MgOsF6 (space group R-3) by DFT (r2SCAN) → effective mass of holes in the a–b plane 13 m_e, hole eff. mass (c direction) 15 m_e
Y4O4Te3 (space group Amm2) by DFT (r2SCAN) → Bader volume averaged over Y sites 14.0 Å3, Bader volume averaged over O sites 14.8 Å3, Bader volume averaged over Te sites 36.1 Å3
TaNi12Ga3 (space group P4/mmm) by DFT (r2SCAN) → DOS(EF) (with SOC) 0.51 per eV per atom
Y2MnGaC (space group P4/mmm) by DFT (r2SCAN) → interband ε2 at 3 eV 12, interband ε2 at 5 eV 5.1
TlNiGaF6 (space group P312), (11-20) slab, 7.8-Å-thick slab by r2SCAN+rVV10 → maximum local spin moment 1.759 Bohr magnetons
CaZr2Pt2 (space group I4/mmm) by DFT (r2SCAN) → C11 183 GPa, C12 75.1 GPa, C13 91.5 GPa, C33 145 GPa, C44 30.0 GPa, C66 50.0 GPa
Cu2AuInS4 (space group I-42m) by DFT (r2SCAN) → C_abs/V of a small sphere in water (400–700 nm) 8.0 μm²/μm³, C_abs/V of a small sphere in water (700–1350 nm) 32 μm²/μm³
rhombohedral HoOF, temp. 300 K by DFT (r2SCAN) → phonon frequency below which 50% of the heat is carried for a grain size of 100 nm 95 1/cm, phonon frequency below which 90% of the heat is carried for a grain size of 100 nm 239 1/cm